First-principles data

GGA-PBEsol predicts that CoCuNi (space group No. 44) has a conventional cell volume (Z = 2) of 64.20 Å³ and a volume per atom of 10.70 Å³.
r2SCAN+rVV10 gives MoPt2Se8Sn (space group No. 10) a conventional cell volume of 271.9 Å³ and a number of formula units Z of 1.